DFT results

Ta2O5 [Pbam]; r2SCAN; Pugh's ratio B/G: 1.02; longitudinal sound velocity: 2.94 km/s; transverse sound velocity: 1.91 km/s; average elastic wave velocity v_m: 2.10 km/s; θ_Debye: 242 K; minimum lattice thermal conductivity: 0.56 W m-1 K-1 [measured: Ta2O5 (phase not stated): longitudinal speed of sound 4.8 km/s (textured sputtered film, surface acoustic waves), transverse speed of sound 2.6 km/s (textured sputtered film, surface acoustic waves)]
LaMn2SiN [Cmcm]; r2SCAN shifted to the HSE06 gap; refractive index n_a at 589 nm: 3.18; refractive index n along [010] at λ = 589 nm: 3.98; refractive index n_c at 589 nm: 2.58
Bi3(TeO6)(BO3) [P63], O-site N, site 6c at 0.12 0.58 0.72; r2SCAN with HSE06 band edges; no. of unpaired e⁻ (charge +3): 0.00; no. of unpaired e⁻ (charge +2): 1; no. of unpaired e⁻ (charge 0): 1; no. of unpaired e⁻ (charge -1): 0.00
CsAu3S2 [P-3m1], mobile holes (h⁺); r2SCAN with spin–orbit coupling; 900 K Seebeck coefficient when doped to 1e+18 carriers per cubic centimeter: 654 μV/K; 900 K Seebeck coefficient when doped to 1e+19 carriers per cubic centimeter: 456 μV/K; 900 K Seebeck coefficient when doped to 1e+20 carriers per cubic centimeter: 264 μV/K; 900 K Seebeck coefficient when doped to 1e+21 carriers per cubic centimeter: 106 μV/K